Calculated properties

Formula & Symmetry & System & Functional & Remark & Result \\
\hline
Ag2ZnSiTe4 & I-4 & - & HSE06+SOC & - & S_undoped(900 K) with DOS scattering -522 uV/K \\
In2RhZr6 & P-62m & - & r2SCAN meta-GGA & - & maximum ρλ over the transport axes 31.1 ×10⁻¹⁶ Ω m²; current spin polarization 21 % \\
CaB5O8(OH)·H2O & P2_1/c & - & r²SCAN+rVV10 & - & hole effective mass at 17° from the c axis 4.5 m_0; b-axis hole effective mass 6.6 m_0; hole effective mass mh* at 17° from the (100) normal 13 m_0 \\
Hf4GeAs & P4/mcc & - & r2SCAN meta-GGA & - & mean ε2 over 800–2500 nm (interband only, no Drude term) 25 \\
As2Se3 & P-1 & interstitial As & r²SCAN+rVV10 with HSE06 band edges & - & (+/0) defect level above the top of the valence band 0.85 eV; (+/0) defect level below the bottom of the conduction band 1.05 eV; (0/-) defect level above the top of the valence band 0.95 eV; (0/-) defect level below the bottom of the conduction band 0.95 eV \\
HgZnSe2 & I-42d & - & r²SCAN+rVV10 & - & Hg root mean square displacement (1D RMSD) at 298 K 0.174 Å; Zn root mean square displacement (1D RMSD) at 298 K 0.129 Å; Se root mean square displacement (1D RMSD) at 298 K 0.121 Å \\
Tc2VTi & Fm-3m & - & r2SCAN meta-GGA & - & Im ε_inter at ħω = 3 eV 31; Im ε_inter at ħω = 5 eV 17 \\
RaHfAs2O8 & C2/m & - & r2SCAN meta-GGA & - & ⟨V_Bader⟩(Ra) 29.9 Å^3; ⟨V_Bader⟩(Hf) 9.9 Å^3; ⟨V_Bader⟩(As) 7.9 Å^3; ⟨V_Bader⟩(O) 17.1 Å^3 \\
In3CoY3Ge2 & P-62m & - & r2SCAN meta-GGA & - & In 5p orbital occupancy per atom 2.2; occupied In 5p band centre relative to EF -3.50 eV; Ge 4s orbital occupancy per atom 1.3; occupied Ge 4s band centre relative to EF -9.06 eV; Ge 4p orbital occupancy per atom 3.1; occupied Ge 4p band centre relative to EF -2.99 eV \\
In16Pt7Dy2 & Cmmm & - & r2SCAN meta-GGA & - & density of states at the Fermi energy including spin-orbit interaction 0.39 per eV per atom \\
Cu2MgSnS4 & I-42m & - & r2SCAN meta-GGA & - & root-mean-square displacement of copper along the c axis at 298 K 0.137 Å; 298 K rms displacement ⟨u_⊥c²⟩^(1/2) of copper atoms 0.131 Å; root-mean-square displacement of magnesium along the c axis at 298 K 0.119 Å; 298 K rms displacement ⟨u_⊥c²⟩^(1/2) of magnesium atoms 0.109 Å; root-mean-square displacement of tin along the c axis at 298 K 0.094 Å; 298 K rms displacement ⟨u_⊥c²⟩^(1/2) of tin atoms 0.097 Å \\
AsPO4 & Cmcm & - & MACE-MPA-0 (machine-learned potential) & doubtful: it relaxed to a cell whose proportions differ from the given one's by over 8% & lowest zone-center optical phonon frequency (negative if imaginary) -38.99 cm-1 \\
C13H10N2O3 & P-1 & - & r²SCAN+rVV10 & - & electron DOS mass mde 3.1 m_0; effective DOS Nc (T = 300 K) 1.4e+20 cm^-3; energy separation to the next conduction band 0.14 eV; effective hole mass 10 m_0; hole DOS effective mass 7.2 m_0; hole effective density of states (Nv) at 300 K 4.9e+20 cm^-3 \\
Mn7F16 & R-3 & - & r²SCAN+U & - & elastic tensor component C15 6.0 GPa \\
C5H3CoN8NaO2 & C2/c & - & r²SCAN+rVV10 & - & calculated E_gap 1.49 eV \\
P-3m1 Co2AlSi2(01-11) on F-43m GaSb(100) & - & - & r²SCAN+rVV10 & - & shortest film–substrate distance 2.38 Å; interface dipole (ID) 0.53 eV \\
Ca2MgCl6 & C2/m & - & r²SCAN+rVV10 & - & me* 1.20 m_0 \\
indium mononitride (InN) & - & - & HSE06 hybrid DFT & - & HSE06 Fermi surface complexity factor for electrons 0.9; me* (HSE06, lightest direction) 0.07 m_0; largest principal electron effective mass (HSE06) 0.08 m_0; assured Fermi surface complexity factor for electrons from HSE06 0.9; assured electron DOS mass mde calculated with the HSE06 hybrid functional 0.07 m_0; HSE06 minimum same-k energy spacing from the lowest conduction band to the next near the conduction band minimum (up to 5 eV) 3.16 eV \\
Cu3GeSe2S2 & Fmm2 & - & r2SCAN meta-GGA & - & 3d-projected local density of states at the Fermi level per eV per copper atom 0.61; 4s-projected local density of states at the Fermi level per eV per germanium atom 0.010; 4p-projected local density of states at the Fermi level per eV per germanium atom 0.043; 4p-projected local density of states at the Fermi level per eV per selenium atom 0.79; 3p-projected local density of states at the Fermi level per eV per sulfur atom 0.42 \\
RhTi3Ge2 & Immm & - & r2SCAN meta-GGA & - & 450 nm reflectance 48 %; 550 nm reflectance 50 %; 633 nm reflectance 56 %; 650 nm reflectance 56 % \\
PbNa3K3Cl8 & R-3m & - & r²SCAN+rVV10 & - & energy above hull (E_hull) 37 meV/atom; E_coh per atom 3.36 eV atom⁻¹; crystal density 2.71 g/cm3; formation energy with SOC -2.018 eV atom⁻¹ \\
AlCuNiY & R3m & - & r2SCAN meta-GGA & - & elastic tensor component C11 196 GPa; elastic tensor component C12 74.5 GPa; elastic tensor component C13 58.4 GPa; elastic tensor component C33 101 GPa; elastic tensor component C44 34.0 GPa; elastic tensor component C14 -1.7 GPa \\
YLiTe2 & P-3m1 & - & DFT (PBEsol) & - & me* 0.41 m_0 \\
SnAl4Se8 & R3m & - & DFT (PBEsol) & - & atomic volume 22.6 Å³/atom \\
Sr12As6N & R-3 & - & r²SCAN+rVV10 & - & atomic volume 33.6 Å³/atom \\
CuHfSi2 & P4/nmm & - & DFT (PBEsol) & - & ΔEf -0.55 eV atom⁻¹ \\
Ga3Au4PdSr2 & P-4m2 & - & r2SCAN meta-GGA & - & 4d-projected local density of states at the Fermi level per eV per strontium atom 0.36; 4d-projected local density of states at the Fermi level per eV per palladium atom 0.26; 5d-projected local density of states at the Fermi level per eV per gold atom 0.097; 4s-projected local density of states at the Fermi level per eV per gallium atom 0.068; 4p-projected local density of states at the Fermi level per eV per gallium atom 0.57 \\
Al3Zn3Sc2 & Pmmm & - & r2SCAN meta-GGA & - & Im ε_inter at ħω = 0.5 eV 40; Im ε_inter at ħω = 0.75 eV 29; Im ε_inter at ħω = 1 eV 28; Im ε_inter at ħω = 1.25 eV 25; Im ε_inter at ħω = 1.5 eV 22; Im ε_inter at ħω = 2 eV 21 \\
tungstia (WO3) & P2_1/c & Cl_O defect, site 4e at 0.25 0.18 0.49 & r²SCAN with HSE06 band edges & further charges may be stable & (+/0) defect level below the bottom of the conduction band 0.02 eV \\
Al3Ru & Cmcm & - & r2SCAN meta-GGA & - & atomic volume 15.0 Å³/atom \\
C16H16ClMnN2O3 & P2_1 & - & r²SCAN+rVV10 & - & θCW -4.3 K \\
PtRu2Nb & P4/mmm & - & DFT (PBEsol) & without LO-TO splitting & maximum zone-center phonon frequency (no LO-TO splitting) 205 cm-1 \\